Simulation summary

## quadruple perovskite SrCu₃Sn₄O₁₂
r2SCAN results
isochoric heat capacity CV at T = 50 K: 48 J/(mol K)
isochoric heat capacity CV at T = 100 K: 156 J/(mol K)
isochoric heat capacity CV at T = 200 K: 308 J/(mol K)
isochoric heat capacity CV at T = 298 K: 386 J/(mol K)
isochoric heat capacity CV at T = 600 K: 464 J/(mol K)
isochoric heat capacity CV at T = 1000 K: 486 J/(mol K)

## Ca3Ag2Sn4 (C2/m)
r2SCAN results
formation energy relative to the convex hull: 33 meV/atom
E_coh per atom: 3.31 eV per atom
total DOS at the Fermi energy: 0.37 per eV per atom
bare Sommerfeld coefficient: 7.83 mJ/(mol K²)
calculated density: 5.65 g/cm³
energy of formation including the spin-orbit interaction: -0.528 eV per atom